## PtNO2F6 (Cmmm), under 2 GPa
rev-vdW-DF2 results
net magnetization: 0.10 μ_B/atom